Within HSE06, on the structure from r²SCAN, of the electrons alone, at long wavelengths, Mo2 O8 Sn1 (P213, #198) is found to have a refractive index n (HSE06) of 1.765 and a HSE06 birefringence of 0.000.